Calculated properties

TaFeGe in F-43m by DFT-r2SCAN -> net magnetic moment 1.00 μB per formula unit
tetragonal FeCuAl in #129 by LDA (VWN) -> net magnetic moment 1.89 μB/formula unit
CuSe in P-6m2 by r²SCAN+rVV10 -> total magnetic moment 0.00 μB per formula unit
tetragonal Mn2InAl in #123 by DFT-r2SCAN (remark: another spin order may be lower) -> total magnetic moment 6.86 μB per formula unit
MnCoB2 in Pmn21 by DFT-r2SCAN (remark: the magnetic order is undecided) -> magnetic moment 0.00 μB/formula unit
tetragonal Co2PdPt5 in #139 by DFT-PBEsol (remark: another spin order may be lower) -> net moment per formula unit 5.74 μB
orthorhombic BaTi2Cr2O9 in #59 by PBE+U (remark: another spin order may be lower) -> total magnetic moment 4.00 μB per formula unit
Co4IrPtNi2Al8 in Fmm2 by DFT (LDA) -> magnetic moment 0.00 μB/formula unit